| crystal | symmetry | method | average manganese spin moment with its induced spin polarisation included [μ_B] |
|---|---|---|---|
| Fe3MnTe4 | #8 | DFT-r2SCAN | 4.13 |